DFT results

Pd11Tl5 in No. 139; DFT (r2SCAN); conventional cell volume (Z = 2): 547.8 Å³